QSGW run on HfOS in #129 finished: calculated E_gap = 2.55 eV
DFT-PBEsol run on SiO2 in #1 finished: lowest optical-branch frequency at the BZ center (negative for an imaginary mode) = 48.78 cm^-1, average ε∞ = 2.060, isotropically averaged refractive index n(λ → ∞) = 1.435; vs experimental value: SiO2 (quartz, P3121): refractive index = 1.54 (rounded); SiO2 (α-quartz, P3121): electronic permittivity = 2.4
RPBE run on Nb3Si5As in C2 (remark: −0.03 eV and −0.08 eV on other faces) finished: energy of hydrogen adsorption with the revised Perdew–Burke–Ernzerhof (RPBE) functional = -0.30 eV
PET-OMat-S+D3(BJ) (machine-learned potential) run on Mg4S2I3Br in Cm finished: incompressibility = 29 GPa
r2SCAN+U run on NiTi3Sb2(PO4)6 in #146 finished: volume = 13.2 A^3/atom
DFT-r2SCAN run on VTi2Si3C6 in #156, -1% uniaxial strain along [11-20] finished: lattice parameter a = 3.164 Å, lattice constant c = 15.88 Å, D_calc = 3.678 g/cc, ⟨dNN⟩ = 1.918 Å, minimum first-shell coordination distance d_min of Si = 1.885 Å, largest Si–ligand distance in the first coordination shell = 1.922 Å
r2SCAN+rVV10 run on C12H22ClNO4 in #4 finished: volume = 8.1 A^3/atom
DFT-r2SCAN run on TaSnSi6C4Ge4 in #38 finished: DOS near EF (about ±0.4 eV) = 0.278 states/eV per atom
r2SCAN+D4 run on Ti3P2SI in #156, (0001) surface finished: surface formation energy = 0.22 J/m2
DFT-HSE06 run on Y3Cu2Ga9 in #12, cadmium incorporated on the gallium sublattice (Cd_{Ga}) (6-fold site), 1 in 18 (remark: doubtful: it includes the strain energy of another functional's geometry) finished: energy of substitution = 0.38 eV
DFT (LDA) run on Rh2In2Sn in P4/mbm, (101) surface, 11.4 Å film (remark: doubtful: it includes the strain energy of another functional's geometry) finished: surface formation energy = 1.42 J/m2
DFT-r2SCAN run on Cs3Ba2PuO6 in #12 finished: magnetic moment per atom = 0.00 μB per atom